Simulation summary

We ran SevenNet-l3i5 (machine-learned potential) on F6 Na1 Re1 (R-3m) and found that its volume of the conventional unit cell (hexagonal axes, 24 atoms) is 352.1 Å³. We ran DFT-r2SCAN on Si1 Sr2 Zn5 (Cmcm) and found that its cell volume V is 670.4 Å³ and its number of atoms in the cell is 32. We ran r2SCAN0 on Cs2 Ge3 S8 Zn1 (P2_1/c) (remark: it relaxed far from the starting structure) and found that its volume of the conventional unit cell is 1608 Å³ and its number of atoms in the cell is 56. When Cr1 Ga1 O6 Sn1 (P4_2nm) is calculated with DFT-r2SCAN, the unit-cell volume is 187.2 Å³, the number of atoms in the cell is 18 and the volume per atom is 10.40 Å³.